| Compound | Symmetry | Functional | Result |
|---|---|---|---|
| LiSr2CuH6 | I4/mmm | r²SCAN | volume of the unit cell (Z = 8) 861.6 Å³; volume per atom 10.77 Å³ |
| V2Y2O7 | No. 227 | r²SCAN | volume of the unit cell (Z = 8) 998.8 Å³ |
| TlCe3N | No. 221 | r²SCAN | volume of the unit cell (Z = 1) 124.8 Å³ |
| calcium hafnate (CaHfO3) | No. 148 | SOGGA11 | volume of the unit cell (hexagonal axes) 423.3 Å³; number of atoms in the cell 30 |
| TaHfGe2 | No. 123 | TPSS | volume of the unit cell 74.05 Å³; number of atoms in the cell 4 |
| chalcopyrite SnMgP2 | - | r2SCAN+rVV10 | volume of the unit cell (16 atoms) 396.8 Å³; volume per atom 24.80 Å³ |
| Hf3SiN | Cmcm | r²SCAN | volume of the unit cell 316.4 Å³; number of formula units Z 4; volume per atom 15.82 Å³ |
| defect chalcopyrite zinc gallium selenide | No. 82 | MS2 | volume of the unit cell 336.7 Å³; number of formula units Z 2 |
| BiCuSrTe3 | No. 11 | r²SCAN | volume of the unit cell 386.5 Å³; number of atoms in the cell 12 |
| TaW | Cmmm | HSE | volume of the unit cell 67.01 Å³; number of formula units Z 2 |
| Li9Ge4 | P63/mmc | GGA-PBE | volume of the unit cell 412.7 Å³; number of atoms in the cell 26 |
| Ca4BaTe5 | No. 12 | PET-OMAD-S (machine-learned potential) | volume of the unit cell 664.4 Å³; number of formula units Z 2 |
| PbSnGe2 | No. 8 | PET-OMat-S (machine-learned potential) | volume of the unit cell (Z = 6) 760.5 Å³; volume per atom 31.69 Å³ |
| YCo4Al8 | I4/mmm | r²SCAN | volume of the unit cell 367.9 Å³; number of formula units Z 2 |
| rutile VO2 | P42/mnm | MACE-MPA-0 (machine-learned potential) | volume of the unit cell 62.05 Å³; number of formula units Z 2 |
| Cu7Mn | No. 225 | r²SCAN | volume of the unit cell (Z = 4) 380.8 Å³ |